Calculated properties

Q: What does r2SCAN+rVV10 give for RbK₂LuBr₆ (P2₁, #4)?
A: The density is 3.90 g cm⁻³ and the cohesive energy Ec is 3.66 eV/atom.

Task: estimate the r2SCAN+U result for Ni₂MoO₄ (Cmmm, #65).
Answer: net magnetization 0.00 Bohr magnetons per atom

Q: What does r2SCAN meta-GGA give for HgIBr (P2₁2₁2₁, #19)?
A: The density is 5.80 g cm⁻³, the energy above the convex hull of competing phases is 7 meV/atom and the cohesive energy Ec is 1.48 eV/atom.

Task: estimate the DD-RSH-CAM with spin-orbit coupling result for gamma-CsPbI₃.
Answer: calculated E_gap 1.76 eV

Task: estimate the r2SCAN meta-GGA result for L12 ScAl3 (Pm-3m) (remark: without LO-TO splitting).
Answer: ω_max(Γ) 345 1/cm

Task: estimate the DFT (PBEsol) result for ZrTaCN (P3m1, #156).
Answer: mean ρ0 × λ over crystal directions 17.91 10⁻¹⁶ Ω m², resistivity–mean free path product in the basal plane 24.97 10⁻¹⁶ Ω m², ρλ product along [001] 11.45 10⁻¹⁶ Ω m², Poisson's ratio νH in the Hill approximation 0.258, vL (polycrystal) 6.900 km s⁻¹ and polycrystalline shear wave velocity 3.940 km s⁻¹

Q: What does r2SCAN meta-GGA give for Cu4GeO8 (F-43m)?
A: The density is 5.52 g cm⁻³, the energy above the convex hull of competing phases is 108 meV/atom and the cohesive energy Ec is 4.04 eV/atom.

Task: estimate the r2SCAN+rVV10 result for Ba₅Se₃Cl₄ (R3̄m, #166).
Answer: total (electronic + ionic) dielectric constant 9.3

Q: What does DFT (PBEsol) give for BaAl₄ (I4/mmm, #139)?
A: The density of states N(E) averaged over approximately EF ± 0.2 eV is 0.268 states/eV per atom, the free-carrier plasma energy averaged over all directions is 3.866 eV, the free-carrier plasma energy in the ab plane is 4.399 eV, the mean ρ0 × λ over crystal directions is 24.54 10⁻¹⁶ Ω m² and the resistivity–mean free path product in the basal plane is 19.45 10⁻¹⁶ Ω m².

Task: estimate the DFT (PBE) result for Lu₂Ru (I4/mcm, #140).
Answer: formation energy -0.38 eV/atom

Task: estimate the r2SCAN meta-GGA result for SrMnN₂ (I4̄2d, #122).
Answer: largest local moment 2.50 μ_B, spontaneous magnetization 0.62 T, magnitude of the spin polarisation of the Fermi-level density of states 100 % and energy by which FM order is favored over the best competing order 9.8 meV per magnetic atom

Q: What does r2SCAN meta-GGA give for Li2Al3Si (P-4m2)?
A: The calculated E_gap is 0.00 eV.

Task: estimate the DFT (PBE) result for GdAgTl (P6₃/mmc, #194).
Answer: density 10.50 g cm⁻³, energy above the convex hull of competing phases -8 meV/atom, cohesive energy Ec 3.05 eV/atom and N(EF) 0.73 per eV per atom

Task: estimate the r2SCAN+D4 result for SiCl₄ (P2₁/c, #14).
Answer: crystal lattice energy 44.3 kJ mol⁻¹

Q: What does DD-r2SCANH with spin-orbit coupling give for Tl3AsO4 (P63)?
A: The minimum direct energy gap less the fundamental gap with the dielectric-dependent hybrid DD-r²SCANH is 0.27 eV.

Task: estimate the r2SCAN+rVV10 result for Lu₂AgCuSe₄ (P2/m, #10).
Answer: cell volume per atom 22.4 A^3/atom